Simulation summary

With PBEsol, we obtain for Nb2Rh [Fmmm] a unit-cell volume of 194.0 Å³ and a number of atoms in the cell of 12.

Calculations on YMgGe [I4/mmm] with r2SCAN yield a unit cell volume (Z = 4) of 266.8 Å³.

With r2SCAN, we obtain for InGaAl2O6 [C2/c] a cell volume of 463.2 Å³ and a number of atoms in the cell of 40.

Calculations on Zn5Se2Te3 [Imm2] with MACE-MPA-0 (machine-learned potential) yield a volume of the unit cell of 545.3 Å³, a number of formula units Z of 2 and a volume per atom of 27.26 Å³.